Computed values

Formula  Symmetry  System  Method  Result  experimental value
Ba2SbAs2  P4/mbm  -  r²SCAN+rVV10  energy above hull 87 meV/atom; cohesive energy 3.71 eV/atom; states at Fermi level 0.56 per eV per atom; unenhanced Sommerfeld coefficient 6.55 mJ/(mol K²); density 5.90 g/cm³; formation energy with spin-orbit coupling -1.036 eV/atom  -
Sr2HoRuO6  P21/c  -  r2SCAN meta-GGA  vibrational entropy (50 K) 18 J/(mol K); vibrational entropy (100 K) 65 J/(mol K); vibrational entropy (200 K) 158 J/(mol K); vibrational entropy (298 K) 233 J/(mol K); vibrational entropy (600 K) 388 J/(mol K); vibrational entropy (1000 K) 511 J/(mol K)  -
Li3ScAs2  P-3m1  -  r2SCAN meta-GGA  energy above hull 25 meV/atom; cohesive energy 3.47 eV/atom; states at Fermi level 0.012 per eV per atom; unenhanced Sommerfeld coefficient 0.18 mJ/(mol K²); density 3.74 g/cm³  -
Ni8AlP2  Immm  -  r2SCAN meta-GGA  energy above hull 84 meV/atom; cohesive energy 4.74 eV/atom; states at Fermi level 0.53 per eV per atom; unenhanced Sommerfeld coefficient 13.6 mJ/(mol K²); density 7.76 g/cm³  -
TiVMo2N4  P2/m  -  PBEsol+DMFT  electronic heat capacity coefficient γ 9.920 mJ/(mol K²)  -
CaZnGa6  P4/mmm  -  r2SCAN meta-GGA  energy above hull 19 meV/atom; cohesive energy 2.83 eV/atom; states at Fermi level 0.22 per eV per atom; unenhanced Sommerfeld coefficient 4.16 mJ/(mol K²); density 5.68 g/cm³  -
Ta5Mn4Ni  P4/mmm  -  r2SCAN meta-GGA  energy above hull 60 meV/atom; cohesive energy 5.84 eV/atom; states at Fermi level 0.49 per eV per atom; unenhanced Sommerfeld coefficient 11.6 mJ/(mol K²); density 13.88 g/cm³; formation energy with spin-orbit coupling -0.119 eV/atom  -
Lu2GeO5  C2/c  -  r2SCAN meta-GGA  vibrational entropy (50 K) 15.2 J/(mol K); vibrational entropy (100 K) 50.4 J/(mol K); vibrational entropy (200 K) 118.4 J/(mol K); vibrational entropy (298 K) 174.4 J/(mol K); vibrational entropy (600 K) 293.6 J/(mol K); vibrational entropy (1000 K) 390.4 J/(mol K)  -
NiTe2Br  R-3m  -  r2SCAN meta-GGA  energy above hull 61 meV/atom; cohesive energy 2.92 eV/atom; states at Fermi level 0.39 per eV per atom; unenhanced Sommerfeld coefficient 3.72 mJ/(mol K²); density 6.75 g/cm³; formation energy with spin-orbit coupling -0.289 eV/atom  -
Ta5W  Cmmm  -  r2SCAN meta-GGA  energy above hull 14 meV/atom; cohesive energy 7.99 eV/atom; states at Fermi level 1.07 per eV per atom; unenhanced Sommerfeld coefficient 15.06 mJ/(mol K²); density 17.08 g/cm³; formation energy with spin-orbit coupling -0.032 eV/atom  -
Zr3Rh4  R-3  -  r2SCAN meta-GGA  vibrational entropy (50 K) 31.5 J/(mol K); vibrational entropy (100 K) 96.6 J/(mol K); vibrational entropy (200 K) 196.7 J/(mol K); vibrational entropy (298 K) 262.5 J/(mol K); vibrational entropy (600 K) 381.5 J/(mol K); vibrational entropy (1000 K) 470.4 J/(mol K)  -
Ba2Ca3Zn2  Cmmm  -  r2SCAN meta-GGA  energy above hull 35 meV/atom; cohesive energy 2.01 eV/atom; states at Fermi level 0.99 per eV per atom; unenhanced Sommerfeld coefficient 16.31 mJ/(mol K²); density 3.35 g/cm³  -
Fe2CoAl2Ga2  Fmmm  -  PBEsol+DMFT  electronic heat capacity coefficient γ 7.714 mJ/(mol K²)  -
D019 Fe3Ga  -  -  PBEsol+DMFT  electronic heat capacity coefficient γ 85.92 mJ/(mol K²)  -
SrCrPO2  P4/mmm  at 4 GPa  PBEsol+DMFT  electronic heat capacity coefficient γ 31.075 mJ/(mol K²)  -
HgPaCl2  R-3m  -  r²SCAN+rVV10  energy above hull 127 meV/atom; cohesive energy 3.92 eV/atom; states at Fermi level 0.51 per eV per atom; unenhanced Sommerfeld coefficient 4.80 mJ/(mol K²); density 7.79 g/cm³; formation energy with spin-orbit coupling -1.347 eV/atom  -
Rb4CePa3S12  Im-3m  -  r²SCAN+rVV10  energy above hull 56 meV/atom; cohesive energy 5.00 eV/atom; states at Fermi level 0.34 per eV per atom; unenhanced Sommerfeld coefficient 16.2 mJ/(mol K²); density 4.44 g/cm³; formation energy with spin-orbit coupling -1.749 eV/atom  -
Sr2(CN2)F2  P-3m1  -  r2SCAN meta-GGA  vibrational entropy (50 K) 12.6 J/(mol K); vibrational entropy (100 K) 46.2 J/(mol K); vibrational entropy (200 K) 114.8 J/(mol K); vibrational entropy (298 K) 166.6 J/(mol K); vibrational entropy (600 K) 270.2 J/(mol K); vibrational entropy (1000 K) 352.8 J/(mol K)  -
ScAl(BO3)2  R-3  -  r²SCAN, quasi-harmonic to first order, at constant pressure, with the electrons' part, if any  heat capacity at constant pressure at 300 K by r2SCAN 149 J/(mol K)  -
ScCdSn  Cmmm  -  r2SCAN meta-GGA  energy above hull 26 meV/atom; cohesive energy 3.23 eV/atom; states at Fermi level 0.43 per eV per atom; unenhanced Sommerfeld coefficient 3.06 mJ/(mol K²); density 6.91 g/cm³; formation energy with spin-orbit coupling -0.445 eV/atom  -
Sc4BS3  Cmmm  -  r²SCAN, harmonic  ratio of the lowest phonon gap's upper edge to its lower (1 if there is no gap) by r2SCAN 1.15; zero-point energy by r2SCAN 49.7 meV per atom; vibrational entropy at 298 K by r2SCAN 179.2 J/(mol K)  -
β1-Cu3Al  Fm-3m  -  r2SCAN meta-GGA  lowest optical phonon at the zone centre (negative if imaginary) 163.1 cm⁻¹; mean linear thermal expansion coefficient at 300 K 15.31 10⁻⁶/K; mean Grüneisen parameter at 300 K 2.161; heat capacity at constant pressure at 300 K 95.88 J/(mol K); entropy at 298.15 K 128.52 J/(mol K)  Cu3Al (phase not stated): heat capacity 96.4 J/(mol K) (298 K)
MgNb5Ru6  Immm  -  r2SCAN meta-GGA  energy above hull 38 meV/atom; cohesive energy 6.28 eV/atom; states at Fermi level 0.67 per eV per atom; unenhanced Sommerfeld coefficient 19.1 mJ/(mol K²); density 9.76 g/cm³  -
Y2CoSn4  Amm2  -  r2SCAN meta-GGA  energy above hull 50 meV/atom; cohesive energy 4.21 eV/atom; states at Fermi level 0.55 per eV per atom; unenhanced Sommerfeld coefficient 9.03 mJ/(mol K²); density 7.12 g/cm³; formation energy with spin-orbit coupling -0.498 eV/atom  -
CePtSi  I41md  -  r2SCAN meta-GGA  energy above hull 0.0 meV/atom; cohesive energy 5.98 eV/atom; states at Fermi level 1.01 per eV per atom; unenhanced Sommerfeld coefficient 7.14 mJ/(mol K²); density 9.41 g/cm³; formation energy with spin-orbit coupling -1.203 eV/atom  Sommerfeld coefficient 801 mJ/(mol K²) (heavy-fermion low-temperature C/T)
BaRh3Al2  P6/mmm  on the lattice of BaRh3Sn2  PBEsol+DMFT  electronic heat capacity coefficient γ 8.478 mJ/(mol K²)  -
LaCoNiP2(100)  I-4m2  7.6 Å film  PBEsol+DMFT  electronic heat capacity coefficient γ 10.715 mJ/(mol K²)  -
Nb5Pd4P4  I4/m  -  r2SCAN meta-GGA  vibrational entropy (50 K) 29 J/(mol K); vibrational entropy (100 K) 113 J/(mol K); vibrational entropy (200 K) 266 J/(mol K); vibrational entropy (298 K) 380 J/(mol K); vibrational entropy (600 K) 594 J/(mol K); vibrational entropy (1000 K) 758 J/(mol K)  -
SrRh2S6  P-31m  -  PBEsol+DMFT  electronic heat capacity coefficient γ 10.422 mJ/(mol K²)  -
Pt5Cu2Al  Pbam  -  r2SCAN meta-GGA  energy above hull 22 meV/atom; cohesive energy 5.41 eV/atom; states at Fermi level 0.55 per eV per atom; unenhanced Sommerfeld coefficient 10.32 mJ/(mol K²); density 16.59 g/cm³; formation energy with spin-orbit coupling -0.414 eV/atom  -
Cu2ZnSiTe2S2  C2  -  r2SCAN meta-GGA  vibrational entropy (50 K) 35.2 J/(mol K); vibrational entropy (100 K) 98.4 J/(mol K); vibrational entropy (200 K) 199.2 J/(mol K); vibrational entropy (298 K) 269.6 J/(mol K); vibrational entropy (600 K) 402.4 J/(mol K); vibrational entropy (1000 K) 503.2 J/(mol K)  -
Co3Cu4  R3  -  PBEsol+DMFT  electronic heat capacity coefficient γ 119.70 mJ/(mol K²)  -